First-principles data

compound; method; remark; valence band offset of the film with respect to the substrate [eV]; conduction band offset of the film with respect to the substrate [eV]
F-43m CuCl(110) on I-42d CuInS2(110); r2SCAN+rVV10 with HSE06 band edges; this method missed its lab check; 0.01; 1.18
cubic ScPdSb(110) on top of cubic CaF₂(110); r2SCAN+rVV10 with HSE06 band edges; -; 7.41; -1.68
tetragonal ZnAl₂Se₄(100) on top of tetragonal ZnGeP₂(100); r2SCAN+rVV10 with HSE06 band edges; -; -0.88; 0.49
rhombohedral SmSI(0001) on top of TiO₂(101) (P4₂/mnm); r2SCAN+rVV10 with HSE06 band edges; 4f levels left out; 0.77; 0.57
C2/m As2Te3(001) on P-31m Li2ZrF6(10-11); r2SCAN+rVV10 with HSE06 band edges; -; 6.60; -1.72
tetragonal ZnSnAs₂(110) on top of tetragonal AlInP₂(112) [zincblende (110)], lattice match 3; r2SCAN+rVV10 with dielectric-dependent hybrid r2SCAN band edges; not checked against measurements; 0.83; -0.92
monoclinic PaOBr₃(10-1) on top of orthorhombic Sb₂S₃(101); r2SCAN+rVV10 with HSE06 band edges; -; -1.89; -0.872
cubic Si(100) on top of cubic BaZrO₃(100); r2SCAN+rVV10 with HSE06 band edges; -; 3.30; -0.262